{"formula": "Cu2In2SSe3", "sg": "C2", "xc": "MS1", "volume of the conventional unit cell [Å³]": 380.8, "number of formula units Z": 2}
{"formula": "Cu2BaP2", "sg": "P4/nmm", "xc": "PBEsol", "volume of the conventional unit cell (10 atoms) [Å³]": 174.3}